the cesium indium arsenide Cs6InAs3 (P2_1/m) was studied in r2SCAN+rVV10, where its root-mean-square displacement of Cs along one axis at 0 K equals 0.052 Å, its root-mean-square displacement of In along one axis at 0 K equals 0.043 Å and its root-mean-square displacement of As along one axis at 0 K equals 0.054 Å.

Within r2SCAN+rVV10, intermetallic Sr6Pd2Cu (C2/m) is found to have an average partial charge on strontium by Bader partitioning of 0.98 e, an average partial charge on palladium by Bader partitioning of -2.04 e and an average partial charge on copper by Bader partitioning of -1.81 e.

A (110) slab of intermetallic HfZrMoIr (F-43m) (9.2 Å thin film) was studied in HSE06, where its theoretical band-gap energy equals 0.00 eV.

corundum-type Mg4Ta2O9 was studied in AM05, where its theoretical band-gap energy equals 4.31 eV.

Within r2SCAN+rVV10, the yttrium gold sulfide YAuS2 (R-3m) is found to have an Au–S nearest-neighbor distance of 2.28 Å and an Y–S nearest-neighbor distance of 2.73 Å.

Within HSE06 + spin-orbit coupling, conduction electrons in yttrium gallium sulfide Y3GaS6 (Cmc2_1) is found to have a thermoelectric power (TEP) at 900 K with doping of 1e+18 per cubic centimetre of -717 μV/K, a thermoelectric power (TEP) at 900 K with doping of 1e+19 per cubic centimetre of -518 μV/K, a thermoelectric power (TEP) at 900 K with doping of 1e+20 per cubic centimetre of -322 μV/K and a thermoelectric power (TEP) at 900 K with doping of 1e+21 per cubic centimetre of -132 μV/K.

Within PBEsol, hexagonal zinc telluride (P6_3mc) (+1.5% [11-20] uniaxial strain) is found to have a softest optical mode frequency at q = 0 (negative if unstable) of 43.87 cm^-1, a Tr(κL)/3 at room temperature of 16.55 W/mK, an in-plane (⊥ c) lattice thermal conductivity at room temperature of 16.41 W/mK, a c-axis lattice thermal conductivity at room temperature of 16.82 W/mK and a Tr(κL)/3 at room temperature with zero isotopic mass variance of 17.13 W/mK. As measured, unstrained ZnTe (F-43m) has a thermal conductivity of 0.18 W/(cm K) (300 K, lattice part). As measured, unstrained ZnTe (cubic, F-43m) has a thermal conductivity of 0.18 W/(cm K) (300 K).

GaIn4AsSb4 (R3m) (+0.5% [0001] uniaxial strain) was studied in r2SCAN, where its N(E) within ~0.2 eV of EF equals 0.058 states/eV per atom, its strain energy Es equals 0.191 meV atom⁻¹ and its uniaxial stress (+ tensile, − compressive) equals 0.393 GPa.

Within r2SCAN, intermetallic La2Ir3Ga5 (Ibam) is found to have an electric field gradient (EFG) Vzz at lanthanum nuclei of 4.83 ×10²¹ V/m², a modulus of the lanthanum nuclear quadrupole coupling e²Qq/h of 24.1 MHz and a position of the highest-frequency peak in the lanthanum NQR spectrum of 5.16 MHz.

the bismuth zirconium selenide BiZr2Se6 (C2/m) was studied in r2SCAN+rVV10, where its L* (CIELAB colour) equals 68, its CIELAB a* equals 3, its b* coordinate in CIELAB colour space equals 2 and its C* (CIELAB color) equals 4.

Within r2SCAN, Ba3RuO5 (P21/m) is found to have a formation energy per atom of -2.36 eV/atom.

Within r2SCAN, AlSiCN (Pmn21) (temperature: 300) is found to have a lattice thermal conductivity κL in the c direction at room temperature from the phonon BTE with the r2SCAN functional of 234.51 W/mK and a relative increase in r²SCAN κ_lat at room temperature on removing phonon-isotope scattering of 2.61 %.

intermetallic Co2Ir4GaAl (P4/mmm) was studied in LDA, where its elastic tensor component C13 equals 257.9 GPa, its elastic tensor component C33 equals 322.1 GPa, its elastic tensor component C44 equals 141.3 GPa, its maximum atom-resolved spin moment equals 1.842 μ_B, its local orbital moment on the most magnetic species equals 0.065 μ_B and its Poisson's ratio from the Hill-averaged bulk and shear moduli equals 0.371.

Sn2Si2CGe3 (Cmm2) (sheared by +4.5% between the [001] and [010] axes) was studied in vdW-DF-C09, where its N(E) within ~0.2 eV of EF equals 0.164 states/eV per atom.

intermetallic Mg2CuAu9 (P4/mmm) was studied in r2SCAN, where its compression modulus equals 135 GPa.

Within r2SCAN, kukharenkoite-(La) (Ba2La(CO3)3F) is found to have a dimensionless Fröhlich hole–phonon coupling constant of 8.73 and an average LO phonon energy of 46 meV.